When Ca5N2S2 in C2/m is calculated with r²SCAN, the electron density of states mass is 0.41 m_e, the effective density of conduction states at 300 K is 6.6e+18 per cm³, the distance to the next conduction band is 0.91 eV, the hole mass is 2.2 m_e, the hole density of states mass is 2.4 m_e and the effective density of valence states at 300 K is 9.6e+19 per cm³.

When Ti12Bi15SrO48 in P1, #1 is calculated with r²SCAN, the electron density of states mass is 1.9 m_e, the effective density of conduction states at 300 K is 6.5e+19 per cm³, the distance to the next conduction band of its spin is 2.47 eV, the distance to the conduction bottom of the other spin is 2.47 eV, the hole mass is 3.3 m_e and the hole density of states mass is 2.4 m_e.

When NbLiO3 (R3c) is measured, the smallest direct gap is 3.9 eV (single crystal, 298 K, direct transition) and the density is 4644 kg/m³ (single crystal, 277 K). When NbLiO3 (trigonal, R3c) is measured, the band gap is 4.0 eV. We ran HSE on ilmenite-type NbLiO3 and found that its theoretical least direct gap is 5.61 eV, its theoretical band gap with spin-orbit coupling is 5.61 eV, its density is 4.40 g/cm³ and its energy above competing phases is 24 meV/atom.

We ran r2SCANh on Al3In2As5 in Imm2, #44 and found that its theoretical band gap with spin-orbit coupling is 1.86 eV and its energy above competing phases is 7 meV/atom.

When InGdO2 in C2/m, #12 is calculated with r²SCAN, the density is 7.73 g/cm³, the energy above competing phases is 41 meV/atom, the cohesive energy is 5.70 eV/atom and the states at Fermi level is 0.06 per eV per atom.

We ran HSE on Sn2MgAg2Cl8 in C2/m, #12 and found that its theoretical band gap is 4.10 eV.

We ran r²SCAN on Ga3AgBa in I4mm, #107 (biaxial ε∥ = +0.8%, (001) plane) and found that its lowest optical phonon at the zone centre (negative if imaginary) is 63.90 cm⁻¹.

When YPdAuSn in F-43m is calculated with r²SCAN, the theoretical band gap is 0.00 eV.

We ran HSE on SnCd2Mg in P4/mmm, #123 (using the MgAg2Sn cell parameters) and found that its lowest optical phonon at the zone centre (negative if imaginary) is 81.21 cm⁻¹.

We ran r²SCAN on the (10-10) surface of Co3Si in P63/mmc (ending in CoSi over 2 Co) and found that its surface energy is 1.77 J/m2.

When V_Ba in Al4BaS7 in Pmn21, #31 is calculated with r2SCAN with HSE06 band edges (remark: further charges may be stable), the emission width at 300 K (electron capture at charge -1) is 0.44 eV.

When C3H7N5O6 in P-1, #2 is calculated with r2SCAN+rVV10, the theoretical band gap is 3.43 eV.

We ran GGA-PBEsol on In5CoLa in P4/mmm, #123 (+0.75% shear, axes [100] and [001]) and found that its theoretical band gap is 0.00 eV.

We ran r2SCAN+U on Mg2NbMoO6 in R3 and found that its isochoric specific heat at 298 K is 0.564 J/(g K).

When K4Eu2UGe4O16 in P-1 is calculated with r²SCAN, the site moments (Eu) is 5.92 μB.

We ran r²SCAN on ZnIrRuZr in Pmmm, #47 and found that its bulk modulus is 206 GPa.